| Formula | Symmetry | Theory | v_F (rms) [10⁵ m/s] | Plasma frequency along the a axis [eV] | Unscreened plasma frequency along b [eV] | c-axis plasma frequency [eV] |
|---|---|---|---|---|---|---|
| OsGe2 | C2/m | r²SCAN | 1.99 | 0.74 | 0.64 | 1.05 |